4H-SnS2 (P63mc); r2SCAN+rVV10; unit cell volume 137.9 Å³; number of formula units Z 2
paraelectric LN; PET-OMAD-S (machine-learned potential); unit cell volume (hexagonal axes, 30 atoms) 317.6 Å³
BBiO4 (I-4); AM05; unit cell volume (Z = 2) 163.9 Å³
Y2Th4O11 (Cm); r2SCAN; unit cell volume 508.3 Å³; number of atoms in the cell 34